Simulation summary

When Ni$_4$CuO$_5$ (C2/m) is calculated with r2SCAN linear response, the mean-field Néel temperature by linear response is 512 K.